{"compound": "TiV3Rh2Pt2", "space_group": "Fmmm", "method": "HSE06", "formation energy [eV/atom]": -0.66}
{"compound": "KVO2Cl", "space_group": "P21/m", "method": "r2SCAN+U", "site moments (V) [μB]": 0.72}
{"compound": "Rb2AgAuH6", "space_group": "I4/mmm", "method": "HISS", "calculated smallest direct gap [eV]": 3.552, "hole mass (harmonic mean over directions) [m_e]": 0.469}
{"compound": "CsTmZnTe3", "space_group": "Cmcm", "system": "lattice parameters and atomic positions from r2SCAN+rVV10", "method": "HLE17", "remark": "4f levels left out", "calculated least direct gap [eV]": 1.93}
{"compound": "NbRuCoIr", "space_group": "F-43m", "method": "LDA", "remark": "doubtful: it includes the strain energy of another functional's geometry", "formation energy [eV/atom]": 0.15}
{"compound": "HfCrAl5", "space_group": "P4/mmm", "method": "r2SCAN", "magnetic moment [μB/atom]": 0.39}
{"compound": "RbNaUBr6", "space_group": "P-31c", "method": "r2SCAN+U", "mean Bader charge (Rb) [e]": 0.88, "mean Bader charge (Na) [e]": 0.88, "mean Bader charge (U) [e]": 2.28, "mean Bader charge (Br) [e]": -0.67}
{"compound": "NaLiCO3", "space_group": "P-62m", "method": "r2SCAN with spin–orbit coupling", "valence spin splitting [meV]": 0.00, "conduction spin splitting [meV]": 0.00}
{"compound": "Y2Al", "space_group": "I4/mmm", "method": "r2SCAN", "colour CIELAB (L*)": 77, "colour CIELAB (a*)": 0.00, "colour CIELAB (b*)": 5, "colour CIELAB (C*)": 5}
{"compound": "Co4Ga3Ge", "space_group": "R-3m", "system": "in the unit cell of Co4Ga3Sn", "method": "HSE06", "density of states within about 0.2 eV of the Fermi level [states/eV per atom]": 0.421, "spin polarisation near the Fermi level [%]": -42.74, "largest spin moment on one atom [μB]": 1.363}
{"compound": "C28H18N6", "space_group": "P-1", "method": "r2SCAN+rVV10", "energy above hull [meV/atom]": 265, "cohesive energy [eV/atom]": 5.42, "density [g/cm³]": 1.49}
{"compound": "SrGeTeO6", "space_group": "P312", "method": "r2SCAN", "quadrupole coupling size (Ge) [MHz]": 5.52, "highest NQR line (Ge) [MHz]": 0.919, "field gradient Vzz (Te) [×10²¹ V/m²]": 2.92, "field gradient's asymmetry (Te)": 0.00, "field gradient Vzz (O) [×10²¹ V/m²]": 10.1, "field gradient's asymmetry (O)": 0.85}
{"compound": "Zn2FeIrO6", "space_group": "P21/c", "method": "r2SCAN+U", "magnetisation [T]": 0.35, "spin polarisation at Fermi level [%]": 100}
{"compound": "monoclinic Ni3Sn4(100) on D03 Fe3Si(100), fit 3", "method": "r2SCAN+rVV10", "work of separation [J/m²]": 2.91, "shortest distance across [Å]": 2.39, "contact potential [eV]": 0.137}
{"compound": "Ga2TeS2", "space_group": "I41md", "system": "at 300 K", "method": "r2SCAN+rVV10", "cubic forces at classical thermal displacements percent of harmonic": 18, "four phonon percent of heat carrying phonons scattering": 11, "tunnelling percent of conductivity": 2}
{"compound": "NaCaBe2(BO3)2F", "space_group": "Cc", "method": "r2SCAN", "elastic constant (C44) [GPa]": 37.2, "elastic constant (C55) [GPa]": 34.5, "elastic constant (C66) [GPa]": 86.3, "elastic constant (C15) [GPa]": -1.5, "elastic constant (C25) [GPa]": 8.4, "elastic constant (C35) [GPa]": -0.1}
{"compound": "Zn5Se3STe", "space_group": "Cm", "method": "PBEsol", "lowest optical phonon at the zone centre (negative if imaginary) [cm⁻¹]": 48.10}
{"compound": "Y3NbO7", "space_group": "C2221", "method": "r2SCAN", "strongest Raman line [cm-1]": 774, "strongest Raman line percent of area": 27, "strongest Raman line efficiency [×10⁻⁹ per cm per sr]": 240, "total Raman efficiency [×10⁻⁹ per cm per sr]": 880, "mean electronic permittivity": 4.37}
{"compound": "Rb2Sb4O11", "space_group": "C2/m", "method": "r2SCAN", "electron effective mass [m_e]": 0.40}
{"compound": "NbVO5", "space_group": "P4/nmm", "system": "(101) slab, O-terminated, with O and O beneath, from the bulk band edges", "method": "r2SCAN", "surface electron affinity [eV]": 6.68}
{"compound": "CaCu", "space_group": "P63/mmc", "method": "r2SCAN+rVV10", "colour CIELAB (L*)": 87, "colour CIELAB (a*)": -3, "colour CIELAB (b*)": 21, "colour CIELAB (C*)": 21}
{"compound": "BaPd3Al5", "space_group": "Cmcm", "method": "r2SCAN", "shear modulus [GPa]": 38.9, "Young's modulus [GPa]": 102, "Poisson ratio": 0.31, "density [g/cm³]": 5.62, "hydrostatic bulk modulus [GPa]": 91.4, "universal anisotropy index": 0.39}
{"compound": "non-crystalline cobalt-iron-tantalum-boron (34 at.% Co, 29 at.% Fe, 13 at.% Ta and 24 at.% B)", "method": "r2SCAN", "remark": "a learned potential made the glass", "harmonic heat capacity (500 K) [J/(g K)]": 0.375, "harmonic heat capacity (600 K) [J/(g K)]": 0.382}
{"compound": "ordered ScGa0.5Al2.5", "space_group": "Pmmm", "method": "r2SCAN", "shear modulus [GPa]": 77, "Young's modulus [GPa]": 181}